crystal	symmetry	system	functional	result
beta-zirconium nitride chloride	-	temperature: 300	r2SCAN+rVV10	lattice thermal conductivity along the most conductive direction at 300 K (dispersion-corrected r2SCAN) 20.1 W m⁻¹ K⁻¹; smallest eigenvalue of the κ_L tensor at 300 K (r2SCAN-BTE) 1.85 W m⁻¹ K⁻¹; ratio of the largest to the smallest principal lattice thermal conductivity at 300 K in r2SCAN with van der Waals interactions 10.8; direction-averaged phonon thermal conductivity of the isotopically pure crystal at 300 K from the Boltzmann transport equation with r2SCAN 14.84 W m⁻¹ K⁻¹; mean phonon Γ/ω (r2SCAN+vdW, 300 K) 0.9 %; coherence fraction κ_C/(κ_P + κ_C) at 300 K from r2SCAN BTE calculations 1 %
TaOI₂	C2/m	temperature: 300	r2SCAN+rVV10	lattice thermal conductivity along the most conductive direction at 300 K (dispersion-corrected r2SCAN) 24.7 W m⁻¹ K⁻¹; direction-averaged phonon thermal conductivity of the isotopically pure crystal at 300 K from the Boltzmann transport equation with r2SCAN 12.67 W m⁻¹ K⁻¹; four-phonon contribution to the total scattering rate of heat-carrying phonons at 300 K (BTE, r2SCAN) 10 %; mean free path above which phonons carry half of the heat at 300 K (Boltzmann transport, r²SCAN) 40.1 nm